DFT results

1T-MoS2 in P-3m1, no. 164 by r2SCAN+rVV10 → conventional cell volume 53.58 Å³, number of atoms in the cell 3, volume per atom 17.86 Å³
CaFeC in P4/nmm, no. 129 by DFT (LDA) → conventional cell volume 91.90 Å³, number of formula units Z 2
MnCr7 in I4/mmm, no. 139 by DFT (r2SCAN) (remark: doubtful) → volume of the conventional unit cell (Z = 2) 211.0 Å³
Cs2HgGeSe4 in I-42m, no. 121 by r2SCAN+SOC → unit-cell volume 530.4 Å³, number of formula units Z 2, volume per atom 33.15 Å³
TiAs in P63/mmc by DFT (PBEsol) → cell volume V 134.1 Å³, number of atoms in the cell 8
TiPN3 in P21, no. 4 by DFT (r2SCAN) → volume of the unit cell (10 atoms) 133.3 Å³, volume per atom 13.33 Å³
Li3NdEr2Se6 in C2/m, no. 12 by DFT (r2SCAN) → unit-cell volume 562.3 Å³, number of atoms in the cell 24, volume per atom 23.43 Å³
Rb2Sc2As2S in I4/mmm, no. 139 by DFT (PBEsol) → volume of the unit cell 395.3 Å³, number of formula units Z 2
CrMn2SnC in P4/mmm, no. 123 by DFT (r2SCAN) → conventional cell volume 68.35 Å³, number of formula units Z 1
AgInSTe in Cc, no. 9 by BEEF-vdW → cell volume 489.6 Å³, number of formula units Z 4
MgCu2-type SrAl2 by DFT (LDA) → unit cell volume 530.4 Å³, number of formula units Z 8
Ba5Pd2Sn in I4/mcm, no. 140 by DFT (r2SCAN) → cell volume V (32 atoms) 1212 Å³, volume per atom 37.86 Å³